CdSbGaS$_{4}$ [I-4, tetragonal] / PET-OMAD-S (machine-learned potential) / unit-cell volume (14 atoms) 345.9 Å³
AsI$_{2}$ [P-1, triclinic] / r2SCAN+D3(BJ) / unit cell volume 232.2 Å³ / number of formula units Z 2